When Fe2MnNi [Fm-3m, cubic] is calculated with DFT-r2SCAN (remark: another spin order may be lower), the magnetic moment per formula unit is 10.01 μB.

When NiCo2Ge [Fm-3m, cubic] is calculated with SCAN (remark: another spin order may be lower), the magnetic moment per formula unit is 3.37 μB.

When Co6IrPt [P-6m2, hexagonal] is calculated with DFT-r2SCAN, the magnetic moment per formula unit is 12.50 μB.

We ran r²SCAN+rVV10 on TlInSn2S4 [P2/m, monoclinic] and found that its magnetic moment per formula unit is 0.00 μB.

We ran DFT-r2SCAN on Lu4P2S3 [Cm, monoclinic] and found that its magnetic moment per formula unit is 0.00 μB.

We ran r²SCAN+D4 on As2TeSe2 [R-3m] and found that its magnetic moment per formula unit is 0.00 μB.

When ScB [P63/mmc, hexagonal] is calculated with r²SCAN+rVV10, the magnetic moment per formula unit is 0.00 μB.

We ran DFT-r2SCAN on NaZn13-type BaCu13 and found that its magnetic moment per formula unit is 0.00 μB.